According to HSE06, B₆Ge in R-3m has a minimum optical phonon frequency ω_min at the Γ point (imaginary modes negative) of 155.6 cm^-1.